orthorhombic Ba3Sr5Mg in #44 was studied in PET-MAD-S 1.6 (machine-learned potential), where its volume of the conventional unit cell (Z = 2) equals 959.8 Å³ and its volume per atom equals 53.32 Å³.
Within SevenNet-l3i5 (machine-learned potential), monoclinic In4Al2N3P3 in #8 is found to have a volume of the conventional unit cell (24 atoms) of 448.0 Å³.
Within DFT (PBE), monoclinic Na4GeCS6 in #8 is found to have a volume of the conventional unit cell of 586.4 Å³ and a number of atoms in the cell of 24.
cubic PdAs3 in #204 was studied in DFT (r2SCAN), where its volume of the conventional unit cell equals 657.3 Å³ and its number of atoms in the cell equals 32.
NaFeO6Cl in P312 was studied in PBE0, where its volume of the conventional unit cell (Z = 1) equals 97.56 Å³.
orthorhombic RhTiCl7 in #48 was studied in r2SCAN+U, where its volume of the conventional unit cell equals 975.6 Å³ and its number of formula units Z equals 4.
hexagonal TaMoS4 in #187 was studied in PBE+D3(BJ), where its volume of the conventional unit cell (6 atoms) equals 108.3 Å³.
Within r2SCAN+rVV10, monoclinic Hg3SeS2 in #5 is found to have a volume of the conventional unit cell of 295.6 Å³ and a number of atoms in the cell of 12.